DFT results

TiFeRh4Zn2 [P4/mmm] by r²SCAN => absorption of a small sphere in water (400 to 700 nm) 8.6 μm²/μm³, absorption of a small sphere in water (700 to 1350 nm) 3.4 μm²/μm³
LaAuBi [P6₃/mmc] by r²SCAN+rVV10 => absorption of a small sphere in water (400 to 700 nm) 13 μm²/μm³, absorption of a small sphere in water (700 to 1350 nm) 3.2 μm²/μm³
La₂Cu₄AuSi₃ [P4̄m2] by r²SCAN => absorption of a small sphere in water (400 to 700 nm) 18 μm²/μm³, absorption of a small sphere in water (700 to 1350 nm) 5.9 μm²/μm³
Ga4BiSb2Te [I-42m] by r²SCAN+rVV10 => absorption of a small sphere in water (400 to 700 nm) 7.5 μm²/μm³, absorption of a small sphere in water (700 to 1350 nm) 10 μm²/μm³